ThMn2Si2 (space group I4/mmm), spins up-up-down | r2SCAN meta-GGA (remark: doubtful) | energy relative to the parallel start: 1.563 meV per Mn atom